DFT results

[r²SCAN] K2Zn(H2P2O7)2·2H2O (P-1): nearest neighbours (H–O) = 0.98 Å, nearest neighbours (P–O) = 1.50 Å, nearest neighbours (Zn–O) = 2.08 Å, nearest neighbours (K–O) = 2.77 Å